Calculated properties

crystal, symmetry, method, DOS(EF) [per eV per atom]
BaLaZn2Si2, P-3m1, r²SCAN, 0.57